| compound | symmetry | system | theory | remark | result | expt. |
|---|---|---|---|---|---|---|
| Ag₁₂Zn₃Al | P4/mmm | - | r²SCAN | - | CIE 1976 lightness 91; CIE 1976 a* coordinate 0.00; colour coordinate b* 3; CIELAB chroma C* 3 | - |
| Ba₈ZnSn₂ | C2/m | - | r²SCAN | - | elastic stiffness constant C44 12.7 GPa; elastic stiffness constant C55 7.1 GPa; elastic stiffness constant C66 13.5 GPa; elastic stiffness constant C15 -2.3 GPa; elastic stiffness constant C25 -0.5 GPa; elastic stiffness constant C35 -1.2 GPa | - |
| CrGa₂O₄ | P3̄m1 | - | TM | - | electronic DOS in a window of about ±0.2 eV centered on the Fermi energy 0.347 states/eV per atom; spin polarisation in the vicinity of the Fermi level 52.50 %; maximum site-projected spin moment 3.205 μB | - |
| Nb₂O₂(SO₄)₃ | Pna2₁ | Mo_Nb center, site 4a at 0.06 0.12 0 | r²SCAN with HSE06 band edges | Its formation energy is below zero at every Fermi level, so either the crystal takes up this defect in bulk, or a competing phase that would limit it isn't listed | unpaired electron count at charge +1 0.00; unpaired electron count at charge 0 1 | - |
| GdAgOSe | P4/nmm | - | PBEsol | - | V/N 17.9 Å3/atom | - |
| Fm-3m BaSe(100) on P4/ncc Sr3SiO5(101) | - | - | r²SCAN+rVV10 with HSE06 band edges | - | valence band offset (BaSe relative to Sr₃SiO₅) 1.01 eV; conduction band offset (BaSe relative to Sr₃SiO₅) -1.93 eV | - |
| Ca₃Ga₄O₉ | Cmm2 | conduction electrons | HSE06+SOC | - | maximum S²σ/τ at room temperature 2.5 ×10¹⁰ W/(m K² s); maximum S²σ/τ at 600 K 7.1 ×10¹⁰ W/(m K² s); maximum S²σ/τ at 900 K 12 ×10¹⁰ W/(m K² s) | - |
| YRu₄B₄ | I4₁/acd | - | r²SCAN | - | calculated band-gap energy 0.00 eV | band gap = 0 eV (tI72 (B4LuRu4 type), a metal, no gap) |
| HfZn₁₂ | I4/mmm | - | r²SCAN | - | density of states at the Fermi energy 0.24 per eV per atom | - |
| PtSeS | P2₁/m | - | r²SCAN+rVV10 | - | E_hull 8 meV/atom; atomization energy per atom 4.40 eV atom⁻¹; theoretical density 8.43 g/cm³; ΔHf (incl. SOC) -0.433 eV atom⁻¹ | - |
| calcium silicon nitride (CaSiN₂) | Pbca | - | r²SCAN | - | highest polar LO phonon frequency 1033 cm^-1 | - |
| Y₂Zn₆Ge₃ | P6̄2m | - | r²SCAN | - | reflectance at 450 nm 63 %; reflectance at 550 nm 60 %; reflectance at 633 nm 60 %; reflectance at 650 nm 59 % | - |